According to r²SCAN with HSE06 band edges, a missing Mg atom (V_{Mg}) in KMgO9P3 in P-6c2 (Δμ at the growth limit of lowest defect ΔHf) (remark: further charges may be stable) has a formation energy with Fermi level at valence band top (charge -1) of 5.40 eV and a formation energy with Fermi level at valence band top (charge -2) of 8.29 eV.
According to HSE, K2NaUSe4 in P2/m has a calculated least direct gap of 1.90 eV.
According to GGA-PBEsol, AsCs2F5 in I4mm (remark: doubtful) has a hole mass (harmonic mean over directions) of 7.623 m_e.
According to r²SCAN, Ta0.6Ho0.4O2.1 in contact with 4H-SiC (remark: a learned potential made the glass) has an insulator density of 7.651 g/cm³ and an insulator's optical permittivity of 3.825.
At the r²SCAN level, Sr2Ir3O8 (strontium iridium oxide) in C2/m shows a bulk modulus of 129 GPa.
At the HSE level, Ru3Ni intermetallic in P-6m2 (remark: doubtful: it includes the strain energy of another functional's geometry) shows a formation energy of 0.1 eV per atom.
At the r²SCAN level, Mg5Ga4Sn intermetallic in P4/mmm shows an electrons per atom (filled shells, Sn 5p) of 3.2 and a band centre from the Fermi level (filled shells, Sn 5p) of -3.38 eV.
According to r²SCAN, NbMnRhGa intermetallic in F-43m has a permittivity at 633 nm (ε1) of 12 and a permittivity at 633 nm (ε2) of 30.
At the GGA-PBEsol level, Fe3In4 intermetallic in C2/m shows a magnetic moment of 0.9 μB per atom.
At the GGA-PBEsol level, HgScAu2Si2 in P-6m2 (+4.5% biaxial strain in the (0001) plane) shows a lowest optical phonon at the zone centre (negative if imaginary) of 54.84 cm⁻¹.
According to r²SCAN, Sc3TaO7 (scandium tantalum oxide) in Cmcm has an energy above hull of 108 meV/atom, a cohesive energy of 7.17 eV/atom, a density of 5.64 g/cm³ and a formation energy with spin-orbit coupling of -3.544 eV/atom.
At the r²SCAN level, the Mössbauer hyperfine parameters of 119Sn in Ba2Pd4AgSn3 intermetallic in P-4m2 shows a mean isomer shift against CaSnO3 or SnO2 of 1.93 mm/s.